## SrIrH7 in Cmcm
r2SCAN+rVV10 results
volume of the unit cell (Z = 4): 348.1 Å³